First-principles data

BaRhIn6 (P4/mmm, tetragonal) was studied in DFT-r2SCAN, where its colour CIELAB (L*) equals 81, its colour CIELAB (a*) equals 0.00, its colour CIELAB (b*) equals -2 and its colour CIELAB (C*) equals 2. The In_Cd defect in CdZn4Se5 (I-4m2, tetragonal) was studied in r2SCAN with HSE06 band edges, where its transition level above valence band (+1/0) equals 2.09 eV and its transition level below conduction band (+1/0) equals 0.02 eV. Ba3GaAs3 (Pnma, orthorhombic) was studied in r2SCAN+rVV10 shifted to the HSE06 gap, where its refractive index at 589 nm (along a) equals 3.60, its refractive index at 589 nm (along b) equals 3.57 and its refractive index at 589 nm (along c) equals 3.95. ScNi2In2 (P-3m1, trigonal) was studied in DFT-r2SCAN, where its interband ε2 (0.5 eV) equals 27, its interband ε2 (0.75 eV) equals 13, its interband ε2 (1 eV) equals 12, its interband ε2 (1.25 eV) equals 17, its interband ε2 (1.5 eV) equals 18 and its interband ε2 (2 eV) equals 18. Within DFT-r2SCAN, the (10-10) surface of Sc3GeN2 (P63/mmc) is found to have a work function of 2.9 eV. Within r2SCAN+rVV10, a-(Al2O3)0.439(ZrO2)0.561 (remark: a learned potential made the glass) is found to have a mean Born charge (Al) of 2.94 e, a mean Born charge (O) of -2.16 e and a mean Born charge (Zr) of 4.80 e. Within DFT-r2SCAN, Cr3FeP4 (Pm) is found to have an elastic constant (C46) of -10.7 GPa. Within DFT-HSE06, InAm2SbO7 (Imma) is found to have a calculated band gap of 2.2 eV.